compound  space group  theory  remark  result
Mg8Mn3Hf  P3m1  DFT (PBEsol)  -  conventional cell volume (Z = 1) 239.1 Å³
Li2NiFeO4  I-4m2  r2SCAN meta-GGA  -  conventional cell volume (Z = 2) 135.2 Å³
Hg3Mg2S5  R-3m  HSE06 hybrid DFT  -  conventional cell volume (hexagonal axes) 589.4 Å³; number of formula units Z 3; volume per atom 19.65 Å³
LaCaN  P4/nmm  SevenNet-0 (machine-learned potential)  doubtful: it relaxed to a cell whose proportions differ from the given one's by over 8%  conventional cell volume 184.2 Å³; number of formula units Z 2
Hg3As2I2  C2/m  DFT-LDA  -  conventional cell volume 407.5 Å³; number of formula units Z 2; volume per atom 29.11 Å³
CdHg5S2Se4  P1  HSE06 hybrid DFT  -  conventional cell volume 337.1 Å³; number of atoms in the cell 12
Cd2ZnNa6  C2/m  PET-MAD-S 1.6 (machine-learned potential)  -  conventional cell volume 513.2 Å³; number of atoms in the cell 18; volume per atom 28.51 Å³
wurtzite ZnS  P6_3mc  DFT (PBEsol)  -  conventional cell volume (Z = 2) 77.00 Å³
C15H7Cl2N4O2  P2_1/c  HSE06+D3(BJ)  doubtful: the cell isn't fully relaxed  conventional cell volume 1378 Å³; number of atoms in the cell 120
rock salt TiN  Fm-3m  r2SCAN meta-GGA  -  conventional cell volume 76.24 Å³; number of atoms in the cell 8
LaLu  P-6m2  PET-OMat-S (machine-learned potential)  -  conventional cell volume 66.84 Å³; number of formula units Z 1; volume per atom 33.42 Å³
VAl2Li3O6  C2/m  r2SCAN meta-GGA  -  conventional cell volume 200.9 Å³; number of atoms in the cell 24